Computed values

According to GGA-PBEsol, ZrTaNbSi6 (P2, No. 3) has a volume of the unit cell of 134.2 Å³ and a number of atoms in the cell of 9.
At the GGA-PBEsol level, Fe2PtNi (Pmmm, No. 47) shows a unit cell volume (4 atoms) of 48.59 Å³ and a volume per atom of 12.15 Å³.
At the r²SCAN level, RbNdTa2O7 (P4/mmm) shows a volume of the unit cell of 167.2 Å³ and a number of formula units Z of 1.
At the HSE06 level, LaAuO3 (P21/m) shows a volume of the conventional unit cell (10 atoms) of 157.1 Å³.
At the r2SCAN+rVV10 level, SrCo2P2 (P3221, No. 154) shows a conventional cell volume of 239.0 Å³ and a number of formula units Z of 3.
At the GGA-PBEsol level, silver gallium selenide (Ibam, No. 72) shows a unit cell volume (16 atoms) of 365.0 Å³ and a volume per atom of 22.81 Å³.
At the r2SCAN+U level, NaNdFeWO6 (P21, No. 4) shows a unit cell volume of 242.2 Å³, a number of formula units Z of 2 and a volume per atom of 12.11 Å³.
According to r²SCAN, MnPd15Sb4 (P4/mmm, No. 123) has a cell volume (20 atoms) of 319.8 Å³.
At the r2SCAN+U level, Ba2MnTeO6 (Fm-3m) shows a volume of the unit cell (40 atoms) of 558.0 Å³.
According to GGA-PBEsol, GeHf5N8 (Pm, No. 6) has a volume of the conventional unit cell of 212.3 Å³, a number of formula units Z of 1 and a volume per atom of 15.16 Å³.
At the MACE-MPA-0 (machine-learned potential) level, WNbC2 (Pmm2, No. 25) shows a cell volume (4 atoms) of 43.74 Å³.
At the PET-OMat-S (machine-learned potential) level, HfSnO4 (R-3m, No. 166) shows a volume of the conventional unit cell (hexagonal axes, 18 atoms) of 200.7 Å³ and a volume per atom of 11.15 Å³.
At the GGA-PBEsol level, NaZnP (P63/mmc, No. 194) shows a cell volume V of 118.1 Å³, a number of formula units Z of 2 and a volume per atom of 19.68 Å³.
At the vdW-DF3-opt1 level, V2Se (P4/nmm, No. 129) shows a unit-cell volume (6 atoms) of 93.07 Å³.
According to r2SCAN+rVV10, Au5Ge2As3 (P1, No. 1) has a cell volume V of 203.5 Å³, a number of formula units Z of 1 and a volume per atom of 20.35 Å³.
According to PET-MAD-S 1.6 (machine-learned potential), Ba2GaTaO6 (Fm-3m) has a unit cell volume of 524.6 Å³, a number of atoms in the cell of 40 and a volume per atom of 13.11 Å³.